DFT results

Formula & Space group & System & Theory & Remark & Result \\
\hline
Y$_6$Al$_2$Sn intermetallic & Immm & - & r²SCAN & - & DOS(E$_F$) 0.67 per eV per atom \\
hexagonal GST-147 & P-3m1 & ε_[1-100] = +1.6%, uniaxial & r2SCAN+rVV10 & - & cell volume per atom 31.8 Å³ per atom \\
B$_6$P (boron subphosphide) & R-3m & - & LDA & - & average electron effective mass 0.38 m_0 \\
C$_{16}$H$_{12}$F$_4$N$_2$ & P2$_1$/c & - & r2SCAN+rVV10 & - & E(VB) − E(VB−1) 0.00 eV \\
Fe$_{19}$Si$_{12}$O$_{48}$ & P-1 & - & r2SCAN+U+rVV10 & - & shear modulus μ 66 GPa; elastic modulus 171 GPa \\
yttrium tungsten oxide (Y$_2$W$_2$O$_9$) & P2$_1$/c & - & r2SCAN shifted to the HSE06 gap & - & energy at which direct absorption first reaches 1 per micrometre 4.72 eV; computed optical absorption onset relative to E$_g$ 0.03 eV; energy at which direct absorption first reaches 10 per micrometre 4.78 eV; coefficient of direct absorption for 589 nm light 0.00 per μm; theoretical maximum power conversion efficiency of a 0.5 μm thick solar cell from direct absorption 0.0 % \\
PuBO3 & P2_1/m & - & r2SCAN+U & - & net magnetization 0.00 μB/atom \\
CaNd2Te4 & I-42d & - & HSE06 & 4f levels left out & computed min. direct gap 1.73 eV \\
barium aluminum telluride (Ba$_2$AlTe$_4$) & P2$_1$/m & hole-type charge carriers & r2SCAN with spin–orbit coupling & The undoped crystal's own electrons and holes change the coefficient by 10 μV/K or more up to 10²⁰ per cm³ at 300 K, up to 10²¹ at 600 K and up to 10²¹ at 900 K, and the second set's often at heavier doping and lower temperature too. Those values, of which some even have their sign reversed, hang on the overlap, and on giving electrons and holes the same relaxation time. r2SCAN can close a real gap. HSE06 gives these bands no gap & S (900 K, doping 1e+18 cm⁻³) 0 μV K⁻¹; S (900 K, doping 1e+19 cm⁻³) 0 μV K⁻¹; S (900 K, doping 1e+20 cm⁻³) -1 μV K⁻¹; S (900 K, doping 1e+21 cm⁻³) -7 μV K⁻¹ \\
lead osmium oxide (PbOsO$_3$) & Fd-3m & 189Os Mössbauer effect & r²SCAN & - & Os IS (vs. 189Ir source) 0.59 mm/s \\
lead protactinium vanadium oxide (PbPaVO$_5$) & C2/c & - & r²SCAN & - & magnetic moment on the protactinium atom 0.10 μB; magnetic moment on the vanadium atom 1.36 μB \\
sodium iron oxide (Na$_4$FeO$_3$) & Cc & - & r2SCAN+U & - & O rms displacement from equilibrium along a, ⟨u_a²⟩^(1/2), at 298 K 0.107 Å; b-axis RMS displacement of O at 298 K 0.102 Å; root-mean-square displacement of oxygen along the c axis at 298 K 0.119 Å \\
hafnium vanadium germanide (Hf$_2$V$_3$Ge) & P6$_3$/mmc & - & r²SCAN & - & Fermi-level DOS projected onto Hf 5d orbitals (per eV per Hf atom) 0.44; Fermi-level DOS projected onto V 3d orbitals (per eV per V atom) 0.51; Fermi-level DOS projected onto Ge 4s orbitals (per eV per Ge atom) 0.016; Fermi-level DOS projected onto Ge 4p orbitals (per eV per Ge atom) 0.12 \\
hafnium tantalum nitride (Hf$_3$TaN) & Pmn2$_1$ & - & r²SCAN & - & unscreened free-carrier plasma energy ħω_p 2.76 eV; lowest of the three principal unscreened plasma energies 1.42 eV; lowest volume plasmon energy E$_p$ 19.20 eV; total solar absorptance of an opaque surface 46 %; VLT (10 nm film) 20 %; width of the hyperbolic frequency range 0.00 eV \\
Ta$_2$MnAl$_3$ intermetallic & R-3m & - & r²SCAN & - & elastic stiffness C11 323 GPa; elastic stiffness C12 77.1 GPa; elastic stiffness C13 80.8 GPa; elastic stiffness C33 327 GPa; elastic stiffness C44 129 GPa; elastic stiffness C14 1.2 GPa \\
ScHf4TaGe4 & P4/m & (210) surface & r²SCAN & - & work function φ 3.84 eV \\
Sc$_3$Hf$_5$ intermetallic & Pmm2 & - & r²SCAN & - & formation energy per atom 0.01 eV per atom \\
strontium titanium oxide (Sr$_{16}$Ti$_8$O$_{31}$) & P-1 & - & HSE06 & - & highest Ti on-site moment magnitude within atom-centered spheres 0.14 μB \\
CrTiMoO6 & P42nm & (110) surface, ending in 3 O over Cr2Ti2Mo2O6, from the bulk band edges & r2SCAN+U & - & E$_{vac}$ − E$_{VBM}$ 6.47 eV \\
rubidium tin oxide (Rb$_2$Sn$_4$O$_7$) & P-1 & - & r²SCAN & - & electron occupation of the 2p subshell per oxygen atom 5.1; barycentre of the filled part of the O 2p band referenced to the valence band edge E$_v$ -3.42 eV \\
ordered Hg$_{0.25}$Zn$_{0.75}$Te$_{0.5}$S$_{0.5}$ & Cm & - & Stillinger-Weber (force field) & - & polycrystalline transverse sound velocity 2.123 km s⁻¹; Debye temperature Θ$_D$ from the average sound velocity 241.9 K \\
helvite (Be$_3$Mn$_4$Si$_3$O$_{12}$S) & - & - & r²SCAN & - & formation energy per atom -2.60 eV per atom \\
C2H8I2N4S2 & C2/c & - & r2SCAN+rVV10 & - & elastic stiffness C11 17.7 GPa; elastic stiffness C12 9.4 GPa; elastic stiffness C13 10.7 GPa; elastic stiffness C22 19.8 GPa; elastic stiffness C23 13.8 GPa; elastic stiffness C33 41.9 GPa \\
Cs$_3$Ge$_2$I$_7$ & I4/mmm & - & r2SCAN+rVV10 & has imaginary modes; without LO-TO splitting & highest phonon wavenumber at q = 0 (without LO–TO splitting) 131 1/cm \\